DFT results

We ran r²SCAN+rVV10 on Na2AuCoO4 in Amm2 (remark: not the ground state) and found that its magnetic moment per formula unit is 2.0 μB.
We ran DFT-r2SCAN on hexagonal HgInSc in P6_3/mmc (remark: the magnetic order is undecided) and found that its magnetic moment per formula unit is 0.00 μB.
We ran DFT-r2SCAN on cubic CInTa3Zn2 in Fd-3m and found that its magnetic moment per formula unit is 0.00 μB.
We ran SCAN+rVV10 on HgMnBr6 in C2/m (remark: another spin order may be lower) and found that its magnetic moment per formula unit is 3.00 μB.
We ran DFT-PBE on NiWN2 in Cmcm and found that its magnetic moment per formula unit is 0.00 μB.
When tetragonal Al4C2SSe in I-4 is calculated with DFT-HSE06, the magnetic moment per formula unit is 0.00 μB.
We ran DFT-PBE on cubic Cu4GdPt in F-43m and found that its magnetic moment per formula unit is 7.34 μB.
We ran r²SCAN+U on monoclinic Li4O6TaV in C2 and found that its magnetic moment per formula unit is 0.00 μB.
When ScIn3S6 in I41/amd is calculated with r²SCAN+rVV10, the magnetic moment per formula unit is 0.00 μB.
When rhombohedral Dy2SiTe in R-3m is calculated with DFT-r2SCAN (remark: 4f moments left out), the magnetic moment per formula unit is 0.00 μB.
When MAB phase AlB2Mo2 in Cmmm is calculated with r²SCAN+rVV10, the magnetic moment per formula unit is 0.00 μB.
When tetragonal Fe2Ga4Ge4NbW in I-42m is calculated with DFT-PBEsol (remark: not the ground state), the magnetic moment per formula unit is 3.68 μB.
When WRu in P-6m2 is calculated with DFT-r2SCAN, the magnetic moment per formula unit is 0.00 μB.
When hexagonal LuMnO3 in P6_3cm is calculated with r²SCAN+U (remark: the magnetic order is undecided), the magnetic moment per formula unit is 1.33 μB.
We ran AM05 on rhombohedral Al2CoCu in R3m (remark: another spin order may be lower) and found that its magnetic moment per formula unit is 0.95 μB.
When rhombohedral F6H3Rh in R-3 is calculated with r²SCAN+rVV10, the magnetic moment per formula unit is 0.00 μB.